DFT results

monoclinic Ga2Ca3Ge4 (#12) / r2SCAN / reflectance (450 nm) 53 % / reflectance (550 nm) 52 % / reflectance (633 nm) 51 % / reflectance (650 nm) 51 %
monoclinic V2NiS6 (#12) / r²SCAN+rVV10 / reflectance (450 nm) 39 % / reflectance (550 nm) 39 % / reflectance (633 nm) 40 % / reflectance (650 nm) 40 %
Hf2NbB2 (P4/mbm) / r2SCAN / reflectance (450 nm) 43 % / reflectance (550 nm) 47 % / reflectance (633 nm) 52 % / reflectance (650 nm) 54 %
LaCrAs2 (R-3m) / r2SCAN / reflectance (450 nm) 44 % / reflectance (550 nm) 45 % / reflectance (633 nm) 46 % / reflectance (650 nm) 46 %
tetragonal In2Pd5Mg (#139) / r2SCAN / reflectance (450 nm) 50 % / reflectance (550 nm) 56 % / reflectance (633 nm) 64 % / reflectance (650 nm) 65 %
tetragonal BiSnMg2 (#123) / r²SCAN+rVV10 / reflectance (450 nm) 69 % / reflectance (550 nm) 53 % / reflectance (633 nm) 74 % / reflectance (650 nm) 75 %
rhombohedral Pd20Sb7 (#148) / r2SCAN / reflectance (450 nm) 45 % / reflectance (550 nm) 53 % / reflectance (633 nm) 56 % / reflectance (650 nm) 56 %
tetragonal ZnPdBaSi2 (#119) / r2SCAN / reflectance (450 nm) 48 % / reflectance (550 nm) 40 % / reflectance (633 nm) 44 % / reflectance (650 nm) 44 %